Simulation summary

Formula, Symmetry, Functional, Result
LaNCl, C2/m, r²SCAN+rVV10, net moment 0.00 μB/formula unit
La2AgSi3, "P-6m2, #187", LDA, total spin moment 0.00 μB per formula unit